First-principles data

Sn2Pt2TaSc (space group Pmn2_1) / r²SCAN shifted to the HSE06 gap / long-wavelength refractive index: 3.96 / clamped-ion dielectric permittivity ε(∞): 15.7 / real refractive index (589 nm): 5.61 / double refraction at long wavelengths: 0.011 / birefringence at a wavelength of 589 nm: 0.467 / photon energy at which the direct absorption coefficient reaches 1 μm⁻¹: 1.81 eV
BaAg2Cs2Cl6 (space group C2/m) / r²SCAN+rVV10 shifted to the HSE06 gap / long-wavelength refractive index: 1.70 / clamped-ion dielectric permittivity ε(∞): 2.88 / real refractive index (589 nm): 1.72 / double refraction at long wavelengths: 0.052 / birefringence at a wavelength of 589 nm: 0.056 / Abbe number Vd: 38
GaMnO3 (space group Cmcm) / r²SCAN+U shifted to the HSE06 gap / long-wavelength refractive index: 2.06 / clamped-ion dielectric permittivity ε(∞): 4.23 / real refractive index (589 nm): 2.12 / double refraction at long wavelengths: 0.237 / birefringence at a wavelength of 589 nm: 0.280 / Abbe number Vd: 21
Gd2ZnTiO6 (space group P21/c) / r²SCAN shifted to the HSE06 gap / long-wavelength refractive index: 2.15 / clamped-ion dielectric permittivity ε(∞): 4.61 / real refractive index (589 nm): 2.20 / double refraction at long wavelengths: 0.042 / birefringence at a wavelength of 589 nm: 0.046 / Abbe number Vd: 32
PdKCsS2 (space group Imm2) / r²SCAN+rVV10 shifted to the HSE06 gap / long-wavelength refractive index: 2.29 / clamped-ion dielectric permittivity ε(∞): 5.25 / real refractive index (589 nm): 2.47 / double refraction at long wavelengths: 0.585 / birefringence at a wavelength of 589 nm: 0.804 / photon energy at which the direct absorption coefficient reaches 1 μm⁻¹: 2.88 eV
WLuBa2O6 (space group R-3m) / r²SCAN+U shifted to the HSE06 gap / long-wavelength refractive index: 2.30 / clamped-ion dielectric permittivity ε(∞): 5.31 / real refractive index (589 nm): 2.01 / double refraction at long wavelengths: 0.081 / birefringence at a wavelength of 589 nm: 0.241 / photon energy at which the direct absorption coefficient reaches 1 μm⁻¹: 1.32 eV
Sr2GeTe4 (space group P2_1/m) / r²SCAN+rVV10 shifted to the HSE06 gap / long-wavelength refractive index: 2.78 / clamped-ion dielectric permittivity ε(∞): 7.74 / real refractive index (589 nm): 3.19 / double refraction at long wavelengths: 0.093 / birefringence at a wavelength of 589 nm: 0.296 / photon energy at which the direct absorption coefficient reaches 1 μm⁻¹: 1.14 eV
AgNbO(SeO3)2 (space group Cmcm) / r²SCAN+rVV10 shifted to the HSE06 gap / long-wavelength refractive index: 2.13 / clamped-ion dielectric permittivity ε(∞): 4.53 / real refractive index (589 nm): 2.20 / double refraction at long wavelengths: 0.228 / birefringence at a wavelength of 589 nm: 0.257 / Abbe number Vd: 19
WSe6ICl6 (space group P-1) / r²SCAN+U+rVV10 shifted to the HSE06 gap / long-wavelength refractive index: 2.67 / clamped-ion dielectric permittivity ε(∞): 7.14 / real refractive index (589 nm): 2.86 / double refraction at long wavelengths: 0.357 / birefringence at a wavelength of 589 nm: 0.855 / photon energy at which the direct absorption coefficient reaches 1 μm⁻¹: 1.29 eV
CHF2KO4S2 (space group P2_1/c) / r²SCAN+rVV10 shifted to the HSE06 gap / long-wavelength refractive index: 1.60 / clamped-ion dielectric permittivity ε(∞): 2.54 / real refractive index (589 nm): 1.61 / double refraction at long wavelengths: 0.125 / birefringence at a wavelength of 589 nm: 0.138 / Abbe number Vd: 55
V5Pb2O12 (space group P2/c) / r²SCAN+U shifted to the HSE06 gap / long-wavelength refractive index: 2.13 / clamped-ion dielectric permittivity ε(∞): 4.53 / real refractive index (589 nm): 2.19 / double refraction at long wavelengths: 0.241 / birefringence at a wavelength of 589 nm: 0.258 / Abbe number Vd: 23
Be2Si2As3P (space group C2) / r²SCAN shifted to the HSE06 gap / long-wavelength refractive index: 3.02 / clamped-ion dielectric permittivity ε(∞): 9.13 / real refractive index (589 nm): 3.29 / double refraction at long wavelengths: 0.028 / birefringence at a wavelength of 589 nm: 0.043 / photon energy at which the direct absorption coefficient reaches 1 μm⁻¹: 2.93 eV
C12H30N8O6Pt (space group P-1) / r²SCAN+rVV10 shifted to the HSE06 gap / long-wavelength refractive index: 1.75 / clamped-ion dielectric permittivity ε(∞): 3.06 / real refractive index (589 nm): 1.80 / double refraction at long wavelengths: 0.365 / birefringence at a wavelength of 589 nm: 0.452 / Abbe number Vd: 17
Fe2CuCsCl8 (space group C2/m) / r²SCAN+U+rVV10 shifted to the HSE06 gap / long-wavelength refractive index: 2.01 / clamped-ion dielectric permittivity ε(∞): 4.05 / double refraction at long wavelengths: 0.399 / birefringence at a wavelength of 589 nm: 0.667 / photon energy at which the direct absorption coefficient reaches 1 μm⁻¹: 1.65 eV / calculated absorption threshold measured from the band-gap energy: 0.00 eV
Ca3O6S (space group Cmc2_1) / r²SCAN shifted to the HSE06 gap / long-wavelength refractive index: 1.68 / clamped-ion dielectric permittivity ε(∞): 2.81 / real refractive index (589 nm): 1.70 / double refraction at long wavelengths: 0.040 / birefringence at a wavelength of 589 nm: 0.043 / Abbe number Vd: 49
Li4GeTcO6 (space group C2) / r²SCAN shifted to the HSE06 gap / long-wavelength refractive index: 1.98 / clamped-ion dielectric permittivity ε(∞): 3.92 / real refractive index (589 nm): 2.03 / double refraction at long wavelengths: 0.140 / birefringence at a wavelength of 589 nm: 0.170 / Abbe number Vd: 26
Ti3Sc4O12 (space group P-1) / r²SCAN shifted to the HSE06 gap / long-wavelength refractive index: 2.19 / clamped-ion dielectric permittivity ε(∞): 4.80 / real refractive index (589 nm): 2.25 / double refraction at long wavelengths: 0.073 / birefringence at a wavelength of 589 nm: 0.081 / Abbe number Vd: 27
rhombohedral In2O3 / r²SCAN shifted to the HSE06 gap / long-wavelength refractive index: 2.02 / clamped-ion dielectric permittivity ε(∞): 4.07 / real refractive index (589 nm): 2.08 / double refraction at long wavelengths: 0.045 / birefringence at a wavelength of 589 nm: 0.046 / photon energy at which the direct absorption coefficient reaches 1 μm⁻¹: 3.12 eV; vs expt.: In2O3 (Ia-3): refractive index = 2.043 (single crystal, at 800 nm), electronic permittivity = 4.5
K6FeBr8 (space group I4/mmm) / r²SCAN+U+rVV10 shifted to the HSE06 gap / long-wavelength refractive index: 1.63 / clamped-ion dielectric permittivity ε(∞): 2.67 / real refractive index (589 nm): 1.66 / Abbe number Vd: 34 / photon energy at which the direct absorption coefficient reaches 1 μm⁻¹: 4.69 eV / calculated absorption threshold measured from the band-gap energy: 0.84 eV
Sr2H3F (space group Pmc2_1) / r²SCAN shifted to the HSE06 gap / long-wavelength refractive index: 1.78 / clamped-ion dielectric permittivity ε(∞): 3.16 / real refractive index (589 nm): 1.82 / double refraction at long wavelengths: 0.019 / birefringence at a wavelength of 589 nm: 0.023 / Abbe number Vd: 28
La6Al2GeS14 (space group P3) / r²SCAN shifted to the HSE06 gap / long-wavelength refractive index: 2.48 / clamped-ion dielectric permittivity ε(∞): 6.17 / real refractive index (589 nm): 2.63 / double refraction at long wavelengths: 0.042 / birefringence at a wavelength of 589 nm: 0.047 / Abbe number Vd: 14
C7H15F6N2O2P (space group P2_1) / r²SCAN+rVV10 shifted to the HSE06 gap / long-wavelength refractive index: 1.53 / clamped-ion dielectric permittivity ε(∞): 2.35 / real refractive index (589 nm): 1.54 / double refraction at long wavelengths: 0.071 / birefringence at a wavelength of 589 nm: 0.076 / Abbe number Vd: 72
SrCa2Po3 (space group Immm) / r²SCAN shifted to the HSE06 gap with spin–orbit coupling / long-wavelength refractive index: 2.70 / clamped-ion dielectric permittivity ε(∞): 7.31 / real refractive index (589 nm): 3.28 / double refraction at long wavelengths: 0.001 / birefringence at a wavelength of 589 nm: 0.019 / photon energy at which the direct absorption coefficient reaches 1 μm⁻¹: 1.78 eV
C10H8N2OS2 (space group P-1) / r²SCAN+rVV10 shifted to the HSE06 gap / long-wavelength refractive index: 1.95 / clamped-ion dielectric permittivity ε(∞): 3.81 / real refractive index (589 nm): 2.04 / double refraction at long wavelengths: 0.582 / birefringence at a wavelength of 589 nm: 0.694 / Abbe number Vd: 12
NbRbFr2F6 (space group Fm-3m) / r²SCAN shifted to the HSE06 gap / long-wavelength refractive index: 1.55 / clamped-ion dielectric permittivity ε(∞): 2.40 / real refractive index (589 nm): 1.56 / photon energy at which the direct absorption coefficient reaches 1 μm⁻¹: 4.05 eV / calculated absorption threshold measured from the band-gap energy: 1.87 eV / photon energy at which the direct absorption coefficient reaches 10 μm⁻¹: 8.59 eV
TiLa2Rb2S6 (space group C2/m) / r²SCAN+rVV10 shifted to the HSE06 gap / long-wavelength refractive index: 2.29 / clamped-ion dielectric permittivity ε(∞): 5.24 / real refractive index (589 nm): 2.53 / double refraction at long wavelengths: 0.210 / birefringence at a wavelength of 589 nm: 0.344 / photon energy at which the direct absorption coefficient reaches 1 μm⁻¹: 2.71 eV
C22H28I2N4O2PtS2 (space group P-1) / r²SCAN+rVV10 shifted to the HSE06 gap / long-wavelength refractive index: 1.87 / clamped-ion dielectric permittivity ε(∞): 3.49 / real refractive index (589 nm): 1.94 / double refraction at long wavelengths: 0.217 / birefringence at a wavelength of 589 nm: 0.240 / Abbe number Vd: 15
HfCdK2Se4 (space group P2/m) / r²SCAN+rVV10 shifted to the HSE06 gap / long-wavelength refractive index: 2.54 / clamped-ion dielectric permittivity ε(∞): 6.46 / real refractive index (589 nm): 2.82 / double refraction at long wavelengths: 0.300 / birefringence at a wavelength of 589 nm: 0.481 / photon energy at which the direct absorption coefficient reaches 1 μm⁻¹: 1.59 eV
C26H36B10O8 (space group P-1) / r²SCAN+rVV10 shifted to the HSE06 gap / long-wavelength refractive index: 1.76 / clamped-ion dielectric permittivity ε(∞): 3.09 / real refractive index (589 nm): 1.80 / double refraction at long wavelengths: 0.240 / birefringence at a wavelength of 589 nm: 0.272 / Abbe number Vd: 26
W3La2O12 (space group C2/c) / r²SCAN shifted to the HSE06 gap / long-wavelength refractive index: 1.98 / clamped-ion dielectric permittivity ε(∞): 3.92 / real refractive index (589 nm): 2.02 / double refraction at long wavelengths: 0.052 / birefringence at a wavelength of 589 nm: 0.056 / Abbe number Vd: 34
CrAgSrF6 (space group P2_1/c) / r²SCAN+U shifted to the HSE06 gap / long-wavelength refractive index: 1.56 / clamped-ion dielectric permittivity ε(∞): 2.44 / real refractive index (589 nm): 1.58 / double refraction at long wavelengths: 0.011 / birefringence at a wavelength of 589 nm: 0.011 / Abbe number Vd: 64
C26H18N4 (space group P-1) / r²SCAN+rVV10 shifted to the HSE06 gap / long-wavelength refractive index: 2.13 / clamped-ion dielectric permittivity ε(∞): 4.55 / real refractive index (589 nm): 2.55 / double refraction at long wavelengths: 0.879 / birefringence at a wavelength of 589 nm: 1.694 / photon energy at which the direct absorption coefficient reaches 1 μm⁻¹: 1.22 eV